DFT results

compound & symmetry & case & functional & result \\
\hline
Ca9B2C4Cl8 & Cmcm & - & r²SCAN & Bader volume averaged over Ca sites 13.5 Å3; Bader volume averaged over B sites 5.8 Å3; Bader volume averaged over C sites 24.8 Å3; Bader volume averaged over Cl sites 29.9 Å3 \\
Bi$_{2}$GeO$_{5}$ & Cmc2$_{1}$, #36 & nitrogen-for-oxygen substitution (N$_{O}$), site 4a: 0 0.42 0.77 & r2SCAN with HSE06 band edges & emission FWHM at room temperature for electron capture in charge state 0 0.52 eV \\
Li2AlGaSe4 & I-4 & - & PBEsol & elastic stiffness constant C$_{13}$ 34.57 GPa; elastic stiffness constant C$_{33}$ 52.30 GPa; elastic stiffness constant C$_{44}$ 26.46 GPa; Poisson's ratio from the Hill-averaged bulk and shear moduli 0.310; aggregate compressional wave velocity V$_{P}$ 3.999 km s⁻¹; transverse elastic wave velocity in the polycrystal 2.100 km s⁻¹ \\
Hf3Ni2Rh2As4 & Pm & - & r²SCAN & mean Bader effective charge Q$_{B}$ of Hf 1.71 e; mean Bader effective charge Q$_{B}$ of Ni -0.23 e; mean Bader effective charge Q$_{B}$ of Rh -0.69 e; mean Bader effective charge Q$_{B}$ of As -0.82 e \\